Calculated properties

According to GGA-PBE, half-Heusler NiZrGe (F-43m, #216) has a theoretical band gap of 0.69 eV.
According to HSE, wurtzite boron phosphide (+1% isotropic strain within the (0001) plane) has a theoretical band gap of 1.92 eV. In the lab, unstrained BP (zinc blende, F-43m) shows a band gap of 2.0 eV.